First-principles data

Q: What does CHGNet 0.3.0 (machine-learned potential) give for monoclinic ordered Cu2Zn0.5Cd0.5GeSSe3 (space group No. 8)?
A: The average volume per atom is 22.3 Å^3/atom.

Q: What does rVV10 give for monoclinic ordered WSe0.5STe0.5 (space group No. 8)?
A: The average volume per atom is 21.3 Å^3/atom.

Q: What does DFT (PBEsol) give for monoclinic NiPtBi3 (space group No. 11) (+1.5% [001] uniaxial strain)?
A: The average volume per atom is 22.9 Å^3/atom.

Q: What does DFT (PBEsol) give for rhombohedral Zr2WTi2C5 (space group No. 166) (pressure: 16 GPa)?
A: The average volume per atom is 10.5 Å^3/atom.